DFT results

hexagonal O19 Ta7 Y1 [P-6c2] by hybrid DFT (HSE06) -> electronic part of the relative permittivity (ε_el) 4.68, refr. index 2.16, birefringence 0.052, below-gap reflectance 0.135, α_e 43.7 Å³ per formula unit